Computed values

compound	functional	work of separation [J/m²]	shortest distance across [Å]	interface dipole [eV]
tetragonal Zr3GeO8(001) on a monoclinic InTaO4(010) substrate	r²SCAN+rVV10	2.34	2.17	0.88